Computed values

La2Ag2O2SeS [P4mm] by r²SCAN + spin-orbit coupling → undoped conductivity over relaxation time (900 K) 0.00017 ×10¹⁸ per Ω m s
CaZnAs [C2/m] by r²SCAN + spin-orbit coupling (remark: The undoped crystal's own electrons and holes change the coefficient by 10 μV/K or more up to 10¹⁸ per cm³ at 600 K and up to 10¹⁹ at 900 K, and the second set's often at heavier doping and lower temperature too. Those values hang on the gap, and on giving electrons and holes the same relaxation time. r2SCAN usually makes a gap too narrow. HSE06 gives these bands a gap of 0.77 eV) → undoped conductivity over relaxation time (300 K) 1.3e-05 ×10¹⁸ per Ω m s, undoped conductivity over relaxation time (600 K) 0.014 ×10¹⁸ per Ω m s, undoped conductivity over relaxation time (900 K) 0.20 ×10¹⁸ per Ω m s
Ge2TeS [P21/m] by HSE06 + spin-orbit coupling → undoped conductivity over relaxation time (600 K) 0.0024 ×10¹⁸ per Ω m s, undoped conductivity over relaxation time (900 K) 0.084 ×10¹⁸ per Ω m s
AgNbS3 [Cmcm] by HSE06 + spin-orbit coupling → undoped conductivity over relaxation time (a, 300 K) 0.0030 ×10¹⁸ per Ω m s, undoped conductivity over relaxation time (a, 600 K) 0.13 ×10¹⁸ per Ω m s, undoped conductivity over relaxation time (a, 900 K) 0.58 ×10¹⁸ per Ω m s, undoped conductivity over relaxation time (b, 300 K) 0.0030 ×10¹⁸ per Ω m s, undoped conductivity over relaxation time (b, 600 K) 0.13 ×10¹⁸ per Ω m s, undoped conductivity over relaxation time (b, 900 K) 0.61 ×10¹⁸ per Ω m s